[DD-r2SCANH+SOC] monoclinic C8H4Br2O2 (C2/c, #15): calculated E_g^dir = 6.285 eV
[r2SCAN+rVV10] CuSe6Cl2 (P-1): volume = 24.9 Å3/atom
[r2SCAN with HSE06 band edges] rhombohedral potassium erbium scandium oxide (K4Er3ScO8) (R-3m, #166), point defect F_O, Wyckoff site 18h, x = 0.16, y = 0.84, z = 0.56 (remark: further charges may be stable): ZPL (h⁺ capture at q = 0) = 4.76 eV, relaxation energy E_rel (hole capture, initial charge 0) = 1.23 eV, mean phonon energy ħω for hole capture at q = 0 = 55 meV, lower-bound Huang-Rhys factor for capture of a hole by the defect with charge 0 = 22.5, classical barrier ΔE_b for non-radiative hole capture in the 0 charge state = 2.54 eV, free-to-bound emission peak (radiative hole capture, initial q = 0) = 3.53 eV
[DFT-r2SCAN] trigonal ordered In0.25Ga0.75P0.25As0.75 (P3m1, #156), point defect Se_P, 1 out of 4: lattice constant a = 4.073 angstrom, c lattice constant = 13.33 angstrom, mean dopant-site bond length (CN = 4) = 2.653 angstrom, atomic volume change ΔΩ/Ω_0 = 1.860 %
[DFT-r2SCAN] monoclinic MgPd2ZnGa intermetallic (P21/m, #11): ΔE_f = -0.56 eV per atom
[DFT-r2SCAN] Ce3BeCrS7 (P63): energy above the convex hull = 23 meV atom⁻¹, cohesive energy (E_coh) = 5.24 eV per atom, mass density = 4.49 g/cc
[DFT-r2SCAN] SmMoO4Cl (C2/m): average self-force constant of Sm = 185 N/m, average self-force constant of Mo = 974 N/m, average self-force constant of O = 258 N/m, average self-force constant of Cl = 65 N/m
[r2SCAN+rVV10] monoclinic NbOI2Cl (C2, #5): electron DOS effective mass = 8.5 m0, electron effective density of states (Nc) at 300 K = 6.2e+20 cm^-3, energy difference between the first and second conduction bands = 0.05 eV, effective hole mass = 2.5 m0, hole density-of-states effective mass = 3.7 m0, valence-band effective DOS at 300 K = 1.8e+20 cm^-3
[r2SCAN shifted to the HSE06 gap] monoclinic strontium gallium niobium oxide (Sr4GaNbO8) (P21/c, #14): direct-transition absorption onset at α = 1 × 10⁴ cm⁻¹ = 4.91 eV, calculated blueshift of the absorption onset from the bandgap = 0.16 eV, direct-transition absorption onset at α = 10 × 10⁴ cm⁻¹ = 5.31 eV, α at 589 nm (direct transitions only) = 0.00 per μm, η_max of an ideal 0.5 μm thick solar cell (direct transitions only) = 0.0 %
[DFT-r2SCAN] rhombohedral titanium iridium selenide (Ti3IrSe6) (R-3, #148): total magnetic moment per atom = 0.00 μB per atom
[r2SCAN with HSE06 band edges] monoclinic SrZn2(AsO4)2 (P21/c, #14), point defect H_i, at the defect's most favorable μ limit: formation energy E_f of the defect with charge +1 for a Fermi level at the top of the valence band = -2.21 eV, formation energy E_f of the defect with charge -1 for a Fermi level at the top of the valence band = 4.82 eV
[DFT (LDA)] tetragonal zirconium tungsten oxide (ZrWO4) (I41/amd, #141), point defect Nb_Zr, 1 out of 4 (remark: doubtful: it includes the strain energy of another functional's geometry): substitutional energy = 3.07 eV
[DFT-r2SCAN] Ba24Zr5ReO36 (P-3): mass density = 6.22 g/cc, energy relative to the most stable decomposition products = 53 meV atom⁻¹, cohesive energy (E_coh) = 5.85 eV per atom
[DFT-r2SCAN] orthorhombic barium lanthanum scandium oxide (BaLa2ScO5) (Immm, #71): volume = 16.2 Å3/atom
[DFT-r2SCAN] monoclinic zinc zirconium nitride (ZnZr6N3) (P21/m, #11): bulk resistivity times mean free path along the axis where the product is largest = 49.6 ×10⁻¹⁶ Ω m²
[r2SCAN with HSE06 band edges] monoclinic ordered Sc0.125Al0.875N (Cm, #8), point defect Tm_Sc: number of unpaired spins in the +1 charge state (4f electrons not counted) = 1, number of unpaired spins in the 0 charge state (4f electrons not counted) = 0.00
[DFT-r2SCAN] monoclinic lanthanum bismuth titanium oxide (LaBi3Ti3O12) (Pc, #7): static dielectric constant κ = 87.1 [measured: LaBi3Ti3O12 (phase not stated): static permittivity 186 (ceramic, at 100 kHz)]
[DFT-r2SCAN] hexagonal Cs2SnGe3O9 (P63/m, #176): bulk modulus = 73 GPa
[r2SCAN+D3(BJ)] orthorhombic YSI (Pmmn, #59): ΔE_f = -2.27 eV per atom
[DFT-r2SCAN] Li2ScO2F (Pmmn): mass density = 3.18 g/cc, cohesive energy (E_coh) = 5.48 eV per atom
[DFT-r2SCAN] hexagonal ordered Sr0.5Ca0.5Pd2Sn (P-6m2, #187): L* (CIELAB colour) = 74, colour parameter a* = 1, b* value = 15, C* (CIELAB color) = 15
[r2SCAN with HSE06 band edges] anorthite (CAS2) (P-1, #2), point defect N_O, 2i, frac. coords. 0.01 0.07 0.33, growth conditions minimizing the defect's E_form: formation energy E_f of the defect with charge +3 for a Fermi level at the top of the valence band = -0.37 eV, formation energy E_f of the defect with charge +2 for a Fermi level at the top of the valence band = 0.62 eV, formation energy E_f of the defect with charge 0 for a Fermi level at the top of the valence band = 2.48 eV, formation energy E_f of the defect with charge -1 for a Fermi level at the top of the valence band = 5.79 eV
[DFT-r2SCAN] YAg2Al2 (I4/mmm): Y 4d partial density of states at the Fermi level per eV per Y atom = 1.03, Ag 4d partial density of states at the Fermi level per eV per Ag atom = 0.079, Al 3p partial density of states at the Fermi level per eV per Al atom = 0.49
[r2SCAN+rVV10] monoclinic CsBSe3 (Cc, #9): energy above the convex hull = 6 meV atom⁻¹, cohesive energy (E_coh) = 3.74 eV per atom, mass density = 4.44 g/cc